[PBEsol] MnCoFe₆ in R-3m, no. 166: net magnetic moment per f.u. = 16.18 μ_B
[HSEsol] Tl₃TaSe₄ in I-43m, no. 217: magnetic moment = 0.00 μB/formula unit
[MS0] Ni3V2O8 in P-1 (remark: another spin order may be lower): net moment = 4.00 μB/formula unit
[r2SCANh] Cd8Sn4Ge4AsP15 in P1: net magnetic moment per f.u. = 0.00 μ_B
[PBE] BaTcSi in P4/nmm, no. 129: magnetic moment = 0.00 μB per formula unit
[r2SCAN+rVV10] PtInS4 in P2/m: total spin moment = 0.00 μB per formula unit
[rMS-RPBEl] MnCuO2 in I4122 (remark: another spin order may be lower): total magnetic moment per formula unit = 4.00 μB
[PBE] YNi₅ in F-43m, no. 216: total magnetic moment = 1.68 μB per formula unit
[r2SCAN+rVV10] MoReSe₄ in P-6m2, no. 187 (remark: another spin order may be lower): magnetic moment per formula unit = 1.00 μB
[PBE] Rb₂SnTe₅ in I4/mcm, no. 140: magnetic moment = 0.00 μB per formula unit
[HSE03] VSi₃C₄ in P3m1, no. 156 (remark: another spin order may be lower): magnetic moment = 1.00 μB per formula unit
[r2SCAN] AsPSe₃ in P3, no. 143: total spin moment = 0.00 μB/formula unit
[r2SCAN] RbCoTa₂O₇ in Pmma, no. 51 (remark: another spin order may be lower): magnetic moment = 2.00 μB per formula unit
[r2SCAN] Pb2RuTaO6 in P4/mmm (remark: another spin order may be lower): net moment per formula unit = 1.01 μB
[r2SCAN+rVV10] Zr₄TeS₁₁ in Pm, no. 6: magnetic moment = 0.00 μB per formula unit
[r2SCAN+rVV10] BiInNbTe₅ in P3, no. 143 (remark: the magnetic order is undecided): net moment = 0.42 μB/formula unit
[r2SCAN] Li3(CN2)(N3) in R3m: total spin moment per formula unit = 0.00 μB
[r2SCAN+rVV10] CsRbMoSeS₂ in C2/m, no. 12: total magnetic moment per formula unit = 0.00 μB
[PBEsol] MgO: total magnetic moment = 0.00 μB/formula unit
[r2SCAN] Ag₂CdO₄ in I4₁/a, no. 88: total spin moment = 0.00 μB per formula unit
[r2SCAN+rVV10] SnF3 in C2/c: magnetic moment = 0.00 μB per formula unit
[vdW-DF3-opt2] AuPO₄ in C2/c, no. 15: magnetic moment per formula unit = 0.00 μB
[r2SCAN] YMg₂Ga₄ in Immm, no. 71: net magnetic moment per f.u. = 0.00 μ_B
[r2SCAN+U] CsCoO₂ in F-43m, no. 216: magnetic moment = 1.0 μB/formula unit